Calculated properties

[PET-OMat-S+D3(BJ) (machine-learned potential)] InGaSe2 (P-3m1): volume of the conventional unit cell = 216.0 Å³, number of formula units Z = 2
[r²SCAN] Y3GeN (No. 63): unit cell volume (Z = 4) = 421.4 Å³
[r²SCAN+rVV10] K2PtS2 (No. 71): unit cell volume (Z = 2) = 236.2 Å³
[GGA-PBEsol] fluorite TiO2: unit-cell volume = 109.3 Å³, number of formula units Z = 4
[r²SCAN] HfMnRuRh (F-43m): volume of the unit cell (Z = 4) = 248.2 Å³
[PBE+D3(BJ)] PtSSe (P63mc): volume of the unit cell = 118.0 Å³, number of formula units Z = 2
[r²SCAN+rVV10] NaSiSe2 (No. 2): unit cell volume (24 atoms) = 620.2 Å³
[PET-OMat-S+D3(BJ) (machine-learned potential)] CdHg4S2Se3 (Imm2): cell volume = 557.8 Å³, number of atoms in the cell = 20